We ran DFT-r2SCAN on spinel HgIn$_2$S$_4$ (temp. 300 K) and found that its force from third-order IFCs as % of that from second-order IFCs at classical thermal displacements is 20, its four-phonon share of heat-carrying phonon scattering in per cent is 13 and its tunnelling contribution as a percentage of thermal conductivity is 17.
We ran DFT-r2SCAN on Tb3NS3 in Pnma (at 300 K) and found that its force from third-order IFCs as % of that from second-order IFCs at classical thermal displacements is 16, its four-phonon share of heat-carrying phonon scattering in per cent is 7 and its tunnelling contribution as a percentage of thermal conductivity is 6.